DFT results

BiCuSCl2 (Cmc21) | r²SCAN | unit cell volume 441.0 Å³ | number of formula units Z 4
Li1 Ni2 Si1 (Fm-3m) | GGA-PBEsol | unit-cell volume 164.7 Å³ | number of atoms in the cell 16 | volume per atom 10.29 Å³
F6 Li1 Sb1 (Fm-3m) | r²SCAN | volume of the conventional unit cell (Z = 4) 467.8 Å³ | volume per atom 14.62 Å³
As2 Ge1 Zn1 (R3m) | r2SCAN+rVV10 | unit-cell volume (hexagonal axes, 12 atoms) 269.7 Å³ | volume per atom 22.47 Å³